Computed values

| Compound | Space group | Functional | Result |
|---|---|---|---|
| In₂CaSb | P4/mmm | LDA | unit cell volume 99.91 Å³; number of atoms in the cell 4 |
| ScAgPtZn | F-43m | HSE06 | cell volume (Z = 4) 268.4 Å³ |